With DFT (r2SCAN), we obtain for RbAgHgF6 (space group F-43m) (remark: the magnetic order is undecided) a total magnetic moment of 0.34 μB/formula unit. Calculations on wolframite-type InTaO4 with DFT (r2SCAN) yield a net magnetic moment of 0.00 μB/formula unit. Calculations on WNi3 (space group Pm-3m) with rev-vdW-DF2 (remark: another spin order may be lower) yield a total magnetic moment of 1.73 μB/formula unit. With DFT (r2SCAN), we obtain for WMn2AlB4 (space group Pmmm) (remark: another spin order may be lower) a total spin moment of 3.60 μB/formula unit. Calculations on Ba2TaMoO6 (space group Fm-3m) with r2SCANh yield a total magnetic moment of 0.00 μB/formula unit. Calculations on Ca2Ga2As (space group R-3m) with DFT (r2SCAN) yield a net magnetic moment of 0.00 μB/formula unit. With r2SCAN+U, we obtain for CrAsO3 (space group Pnma) a magnetic moment of 0.00 μB per formula unit. Calculations on TlCu2O2 (space group Imma) with r2SCAN+U yield a magnetic moment of 0.00 μB per formula unit. Calculations on LiMnO2 (space group P2/c) with DFT (PBEsol) yield a total spin moment per formula unit of 0.00 μB. Calculations on Cr4AgZnO8 (space group F-43m) with DFT (PBEsol) (remark: another spin order may be lower) yield a magnetic moment of 11.00 μB/formula unit. Calculations on Mn2F5 (space group Cmcm) with r2SCAN+U yield a net moment of 0.00 μB per formula unit. Calculations on Ni4BeB4 (space group P-4m2) with DFT (r2SCAN) (remark: the magnetic order is undecided) yield a net magnetic moment per formula unit of 0.22 μB. Calculations on LiFeRuO4 (space group Imma) with DFT (r2SCAN) yield a magnetic moment of 3.00 μB/formula unit. With r2SCAN+D4, we obtain for CdSiAsP (space group Cc) a magnetic moment of 0.00 μB/formula unit. Calculations on InTa2S4 (space group Imm2) with DFT (r2SCAN) yield a total magnetic moment of 0.00 μB/formula unit. Calculations on ScB4 (space group P4/mbm) with DFT (PBE) yield a magnetic moment of 0.00 μB/formula unit.